Simulation summary

Crystal & Space group & Functional & Result \\
\hline
orthorhombic In$_{2}$SiO$_{5}$ & Pnnm, no. 58 & DFT (r2SCAN) & constant-volume heat capacity at 50 K 23.2 J/(mol K); constant-volume heat capacity at 100 K 60.0 J/(mol K); constant-volume heat capacity at 200 K 111.2 J/(mol K); constant-volume heat capacity at 298 K 141.6 J/(mol K); constant-volume heat capacity at 600 K 179.2 J/(mol K); constant-volume heat capacity at 1000 K 192.0 J/(mol K) \\
Y2PdAg & Fm-3m & PET-OMAD-S (machine-learned potential) & frequency of the lowest Γ-point optical mode (negative values denote imaginary frequencies) 67.27 cm-1; directionally averaged linear coefficient of thermal expansion (CTE) at room temperature 14.12 ppm/°C; mode-averaged Grüneisen parameter at room temperature 1.890; C$_{P}$(T = 300 K) 99.84 J/(mol K); S_298.15 180.08 J/(mol K) \\